According to r²SCAN, SrAg2GeF8 in P2/m, no. 10 has an E_hull of 69 meV per atom, an E_coh of 4.07 eV/atom and a density of 4.99 g/cm^3.

At the SevenNet-0 (machine-learned potential) level, In5N2PAs2 in Imm2, no. 44 (remark: without LO-TO splitting) shows an ω_max(Γ) of 402 cm⁻¹.

At the r2SCAN+rVV10 level, C6H15F4NS in P-1, no. 2 shows a DOS effective mass m_d* of the conduction band of 11 m_0, an effective density of states in the conduction band at 300 K of 8.6e+20 per cm³, an energy separation to the next conduction band of 0.05 eV, an effective mass of holes of 18 m_0, a DOS effective mass m*_DOS (holes) of 13 m_0 and an effective density of states in the valence band at 300 K of 1.2e+21 per cm³.

According to HSE06, non-crystalline Se0.55Ge0.37Si0.08 (remark: a learned potential made the glass) has a calculated bandgap without tail states of 2.074 eV.

At the HSE06 + spin-orbit coupling level, holes in LiGaAs2O7 in C2, no. 5 shows a Seebeck coefficient S at T = 900 K and doping concentration 1e+18 cm⁻³ of 840 uV/K, a Seebeck coefficient S at T = 900 K and doping concentration 1e+19 cm⁻³ of 641 uV/K, a Seebeck coefficient S at T = 900 K and doping concentration 1e+20 cm⁻³ of 443 uV/K and a Seebeck coefficient S at T = 900 K and doping concentration 1e+21 cm⁻³ of 247 uV/K.

According to r2SCAN+rVV10, NaCeSe2 in R-3m, no. 166 has a Na RMS displacement per axis at 0 K of 0.075 angstrom, a Ce RMS displacement per axis at 0 K of 0.037 angstrom and a Se RMS displacement per axis at 0 K of 0.044 angstrom.

According to r2SCAN+rVV10, KMn2H7 in Cmmm, no. 65 (remark: doubtful: it includes the strain energy of another functional's geometry) has a formation energy from the elements of -0.09 eV/atom.

At the r²SCAN level, CrMnAs in P-62m, no. 189 shows a magnetic moment of 0.02 μB per atom.

At the LDA level, Ru5Ir3AgCu in P3m1, no. 156 shows a density of states N(E) averaged over approximately E_F ± 0.4 eV of 1.020 states/eV per atom, a DOS spin polarization near E_F of 0.15 % and a largest local magnetic moment (spin contribution) of 0.273 Bohr magnetons.

According to r²SCAN, Nb3Rh4Cu in Pmma, no. 51 has an interband contribution to ε_2 at 0.5 eV of 110, an interband contribution to ε_2 at 0.75 eV of 91, an interband contribution to ε_2 at 1 eV of 61, an interband contribution to ε_2 at 1.25 eV of 46, an interband contribution to ε_2 at 1.5 eV of 35 and an interband contribution to ε_2 at 2 eV of 33.

According to r²SCAN, Na3NpV2S6 in C2/m, no. 12 has an occupation n_6d per Np atom of 2.4, an occupation n_5f per Np atom of 4.0, a centre of gravity of the occupied Np 5f states with respect to the top of the valence band of -0.97 eV, an occupation n_3d per V atom of 3.6, a centre of gravity of the occupied V 3d states with respect to the top of the valence band of -1.57 eV and an occupation n_3p per S atom of 4.8.

According to r²SCAN, MgAg2Ga in P63/mmc, no. 194 has a perceptual lightness L* of 84, a CIELAB red-green coordinate a* of 3, a yellowness (b*) of 2 and a C* value in CIELAB color space of 4.